## MgNb2O2F8 (#12)
HSE06+D3(BJ) results
unit cell volume: 405.1 Å³
number of formula units Z: 2

## La2Co2Si (#166)
LDA results
conventional cell volume (hexagonal axes, Z = 3): 329.9 Å³

## Ag2BiSbSe4 (#10)
r²SCAN results
cell volume V: 195.0 Å³
number of formula units Z: 1

## Sc2Ti2B5C (#63)
r²SCAN results
volume of the unit cell: 413.2 Å³
number of atoms in the cell: 40

## MoWV4 (#216)
HSE results
unit-cell volume: 333.7 Å³
number of formula units Z: 4

## SmInSe2 (#166)
PET-OMat-S (machine-learned potential) results
unit cell volume (hexagonal axes, 12 atoms): 361.1 Å³
volume per atom: 30.09 Å³

## CaNiF6 (#148)
r2SCAN+rVV10 results
volume of the conventional unit cell (hexagonal axes, Z = 3): 295.4 Å³

## Ti2SnO6 (#141)
r2SCAN+rVV10 results
cell volume: 436.3 Å³
number of atoms in the cell: 36
volume per atom: 12.12 Å³

## Y2Fe14B (P42/mnm)
r2SCANh results
volume of the unit cell: 937.0 Å³
number of formula units Z: 4

## SrLaMn2O6 (#225)
r²SCAN results
unit cell volume (Z = 4): 455.6 Å³

## Th(SeO3)2 (#15)
r2SCAN+rVV10 results
unit cell volume: 573.5 Å³
number of formula units Z: 4

## Au2Zn3 (#43)
r2SCAN+rVV10 results
unit cell volume (Z = 8): 605.6 Å³
volume per atom: 15.14 Å³

## Ca2LuPt7P3 (I-4m2)
SG4 results
unit cell volume (26 atoms): 441.5 Å³

## Ca3MgP (P21/m)
r2SCAN+rVV10 results
volume of the unit cell: 301.2 Å³
number of formula units Z: 2

## RbTb2CuS4 (Cmcm)
r²SCAN results
volume of the unit cell: 753.9 Å³
number of atoms in the cell: 32

## TiNb3N6 (#11)
r²SCAN results
volume of the unit cell (Z = 2): 211.2 Å³

## CoCuGe2 (#31)
PET-OMat-S (machine-learned potential) results
cell volume V: 113.0 Å³
number of formula units Z: 2

## GeS4 (C2)
r2SCAN+rVV10 results
volume of the conventional unit cell (Z = 4): 500.0 Å³

## LiAc3Ti2O9 (P-3m1)
r²SCAN results
unit-cell volume (Z = 1): 187.2 Å³
volume per atom: 12.48 Å³

## Ir6Zn3AlGa2 (#71)
MS-B86bl results
cell volume (Z = 2): 323.9 Å³
volume per atom: 13.49 Å³

## CoNi2In (I-4m2)
GGA-PBEsol results
unit cell volume: 100.0 Å³
number of formula units Z: 2

## Rb2PbO2 (#2)
r2SCAN+rVV10 results
unit cell volume: 487.2 Å³
number of atoms in the cell: 20
volume per atom: 24.36 Å³

## BaBiS2F (#129)
PBEsol+D3(BJ) results
unit cell volume (Z = 2): 236.1 Å³

## Y2PoTe (#123)
optB86b-vdW results
unit cell volume: 119.7 Å³
number of atoms in the cell: 4